Formula, Symmetry, Theory, Volume of the unit cell [Å³], Number of atoms in the cell, Volume per atom [Å³]
ScNb2B6, P6/mmm, r²SCAN, 84.30, 9, 9.367